DFT results

tetragonal Hf3Cu5 intermetallic (space group P4/mmm) by MACE-MPA-0 (machine-learned potential) → volume of the conventional unit cell (Z = 1) 125.0 Å³, volume per atom 15.63 Å³
orthorhombic CsK2Br3 (cesium potassium bromide) (space group Immm) by LAK → unit cell volume 478.0 Å³, number of atoms in the cell 12, volume per atom 39.83 Å³
triclinic Co4FePtNi12 intermetallic (space group P-1) by EAM (force field) → volume of the conventional unit cell (18 atoms) 199.2 Å³
D011 NiAl3 by MACE-MPA-0 (machine-learned potential) → unit cell volume (16 atoms) 232.7 Å³
Hg3SeS3 (space group P-1) by r2SCAN+rVV10 → cell volume V (Z = 2) 351.1 Å³
cubic ZrFe4Pd intermetallic (space group F-43m) by WC → unit cell volume 314.5 Å³, number of atoms in the cell 24
LiMgPdSn-type CrFeCoGa by LDA (remark: doubtful: the cells may be in different spin or electronic states, so their differences needn't come from the stated change) → unit cell volume 176.5 Å³, number of atoms in the cell 16
YZr3 (space group Pmm2) by r2SCAN+D3(BJ) → cell volume V (Z = 1) 99.45 Å³